DFT results

compound; space group; system; functional; remark; result
NbCrF6; P4/mmm, No. 123; same cell size and shape as NbMoF6; r2SCAN; -; "mean nearest-neighbour (NN) spacing 1.995 Å; mean distance d_avg of the 6 nearest atoms from the Cr site 2.075 Å"
τ-boride Ti3Ni20B6; -; -; r2SCAN; -; "elastic stiffness C11 377 GPa; elastic stiffness C12 182 GPa; elastic stiffness C44 103 GPa"
In2Sn2S3; C2/c; -; r2SCAN+rVV10; -; "In 5s projected DOS at the Fermi level (states/eV per In atom) 0.008; In 5p projected DOS at the Fermi level (states/eV per In atom) 0.037; Sn 5s projected DOS at the Fermi level (states/eV per Sn atom) 0.005; Sn 5p projected DOS at the Fermi level (states/eV per Sn atom) 0.027; S 3p projected DOS at the Fermi level (states/eV per S atom) 0.007"
InI(001) [Cmcm] on top of BN(0001) [P6_3/mmc]; -; -; r2SCAN+rVV10; -; "ideal work of separation (W_sep) 0.255 J/m^2; shortest interatomic distance across the interface 3.56 Å; dipole-induced potential shift at the interface 0.340 eV"
B2 AuMg; Pm-3m; +2.25% biaxial strain in the (001) plane; r2SCAN+SOC; -; "near-Fermi-level density of states (DOS, window half-width ≈ 0.2 eV) 0.276 states/eV per atom; mean carrier speed at the Fermi energy 13.40 10⁵ m/s; strain-induced change in total energy 2.028 meV/atom; mean in-plane stress σ_∥ (positive = tensile) 1.480 GPa"
KTbTeSe; R3m; -; r2SCAN+rVV10; -; electron effective mass 0.50 m0
LaAs5; P2_1/m, No. 11; -; r2SCAN; -; energy offset between the first and second valence bands 0.36 eV
amorphous ZrO2; -; Cu on Zr's site, mean over sites; HSE06; "this method missed its lab check; a learned potential made the glass"; "E_vert(0→-1) referenced to the valence band maximum 2.72 eV; E_c − E_vert(0→-1) 2.48 eV; E_vert(-1→-2) referenced to the valence band maximum 2.70 eV; E_c − E_vert(-1→-2) 2.51 eV; E_vert(-2→-1) referenced to the valence band maximum 0.37 eV; E_c − E_vert(-2→-1) 4.84 eV"
trigonal SmH3; -; -; HSE06; 4f levels left out; computed smallest valence-to-conduction band separation at the same k-point 0.43 eV
Sn4SSe2Te; R3m, No. 160; -; PET-MAD-S 1.6 (machine-learned potential); without LO-TO splitting; top zone-centre optical mode 204 cm^-1
Ag2ScInO4; P-3m1, No. 164; holes; HSE06 + SOC; -; "S at carrier concentration 1e+18 cm⁻³ and T = 600 K 785 uV/K; S at carrier concentration 1e+19 cm⁻³ and T = 600 K 586 uV/K; S at carrier concentration 1e+20 cm⁻³ and T = 600 K 389 uV/K; S at carrier concentration 1e+21 cm⁻³ and T = 600 K 195 uV/K"
SrH4O2BrCl; Cm, No. 8; -; HSE06; doubtful: it relaxed to a cell whose proportions differ from the given one's by over 8%; volume 19.7 Å³ per atom
ordered CdTe0.25Se0.75; Pmm2, No. 25; V_{Se}, 2g site at (0, 0.26, 0.78); HSE06; further charges may be stable; "(+2/0) transition level above the valence band 1.01 eV; (+2/0) transition level below the conduction band 0.27 eV"
YMgPt2P2; P6_3/mmc, No. 194; -; r2SCAN; -; ρλ along the worst axis 17.5 ×10⁻¹⁶ Ω m²
MgHgSn2As4; I-4, No. 82; Sb_{Sn}, Wyckoff 2d, x = 0, y = 0.5, z = 0.75, most favourable chemical potentials for this defect; r2SCAN+rVV10 with HSE06 band edges; -; formation energy with the Fermi level at midgap 0.46 eV
NaBiCu2F8; I422, No. 97; at a temperature of 300 K; r2SCAN; -; "cubic-to-harmonic force ratio in percent at classical thermal displacements 22; Γ_4ph as a percentage of Γ_total for heat-carrying phonons 19; percent of lattice heat conduction due to interband phonon tunneling 30"
MnCrVSe4; Cm, No. 8; -; r2SCAN; -; "shear modulus G 35.3 GPa; elastic modulus (E) 90.8 GPa; transverse contraction ratio 0.28; mass density 5.55 g cm⁻³; bulk modulus −V(∂P/∂V) 70.1 GPa; universal anisotropic index 0.07"
Ca2Y4Sb3N2; I4/mmm, No. 139; -; r2SCAN+rVV10; -; "optical dielectric constant (real part, 633 nm) 8.8; imaginary part of the dielectric constant at a wavelength of 633 nm 6.7"
monoclinic AlNbO4; C2/m; Al vacancy; r2SCAN with HSE06 band edges; further charges may be stable; PL FWHM (300 K, electron capture, initial charge -2) 0.70 eV
NiNbO4; C2/m, No. 12; -; r2SCAN+U; -; volume 12.2 Å³ per atom
alpha-quartz SiO2; P3221; C on O's site next to interstitial Na; PBE0; C_O–Na_i(+2) may not be converged; E_b (C_{O}⁺¹ + Na_{i}⁺¹ -> (C_{O}–Na_{i})⁺², positive = bound) -0.27 eV
Pb4Sn3WO13; R3m, No. 160; -; HSE06; -; "computed smallest valence-to-conduction band separation at the same k-point 2.96 eV; computed band gap with SOC 2.17 eV; computed SOC-corrected minimum direct gap 2.83 eV"
HgBeTe2; I-42d, No. 122; H_{i}; HSE06; -; "(+1/−1) transition level above the valence band 1.01 eV; (+1/−1) transition level below the conduction band 0.90 eV"
In2Ga2Al3P7; R3m, No. 160; -; PBEsol; doubtful; "relative permittivity ε_r (electronic contribution, averaged over directions) 9.745; average lattice thermal conductivity at 300 K 27.94 W/m·K; κ_ph(300 K) perpendicular to the c axis 34.77 W/m·K; κ_L along the c axis at 300 K 14.27 W/m·K; average lattice thermal conductivity of the isotopically pure crystal at 300 K 28.49 W/m·K; orientationally averaged refractive index in the long-wavelength limit 3.122"
TlHg3Cd3GeSb3Se12; R3, No. 146; temperature: 300; r2SCAN+rVV10; -; "largest eigenvalue of κ_lat (r2SCAN, phonon BTE, T = 300 K) 0.26 W/m·K; isotope-pure κ_ph at T = 300 K, averaged over directions (BTE, r2SCAN) 0.22 W/m·K; four-phonon scattering fraction for heat-carrying modes at 300 K from the Boltzmann transport equation with r2SCAN 21.1 %; phonon mean free path at which the normalized cumulative κ_L reaches 0.5 (BTE with r2SCAN, T = 300 K) 1.8 nm; lattice thermal conductivity along the a axis at 300 K from the Boltzmann transport equation with r2SCAN 0.20 W/m·K; b-axis κ_l at T = 300 K obtained by solving the BTE with the r²SCAN functional 0.20 W/m·K"
Tl2SiS3; P-1, No. 2; Si_{i}; r2SCAN+rVV10 with HSE06 band edges; further charges may be stable; "(+1/0) donor level above the valence band 1.76 eV; donor ionization energy (+1/0) 0.88 eV"
cubic perovskite RbCaH3; -; holes; HSE06 + SOC; -; "S at carrier concentration 1e+18 cm⁻³ and T = 900 K 904 uV/K; S at carrier concentration 1e+19 cm⁻³ and T = 900 K 706 uV/K; S at carrier concentration 1e+20 cm⁻³ and T = 900 K 507 uV/K; S at carrier concentration 1e+21 cm⁻³ and T = 900 K 310 uV/K"
FrGaSeS; P-1, No. 2; -; HSE06; -; "computed smallest valence-to-conduction band separation at the same k-point 3.60 eV; computed band gap with SOC 3.54 eV; computed SOC-corrected minimum direct gap 3.54 eV"
YCu2As2O4Te2; C2/m, No. 12; -; r2SCAN; -; "electric field gradient (EFG) V_zz at yttrium nuclei 3.88 ×10²¹ V/m²; asymmetry parameter of the electric field gradient at Y 0.66; electric field gradient (EFG) V_zz at copper nuclei -0.99 ×10²¹ V/m²; asymmetry parameter of the electric field gradient at Cu 0.44; abs(C_Q) for Cu 5.28 MHz; highest NQR transition frequency for Cu 2.73 MHz"
LaIn; Cmcm, No. 63; -; r2SCAN; -; "ε_2 at 0.5 eV excluding the intraband (Drude) term 67; ε_2 at 0.75 eV excluding the intraband (Drude) term 46; ε_2 at 1 eV excluding the intraband (Drude) term 43; ε_2 at 1.25 eV excluding the intraband (Drude) term 33; ε_2 at 1.5 eV excluding the intraband (Drude) term 27; ε_2 at 2 eV excluding the intraband (Drude) term 23"
NASICON-type BaZr4(PO4)6; -; electrons as charge carriers; HSE06 + SOC; The electrons are so heavy that they may hop rather than move in bands, which the calculation assumes; "maximum PF/τ at 300 K 5.2 ×10¹⁰ W/(m K² s); maximum PF/τ at 600 K 5.0 ×10¹⁰ W/(m K² s); maximum PF/τ at 900 K 4.9 ×10¹⁰ W/(m K² s)"
LiBa3Sc2InAs2O5; I-4m2, No. 119; -; r2SCAN; -; "shear modulus G 51 GPa; elastic modulus (E) 126 GPa"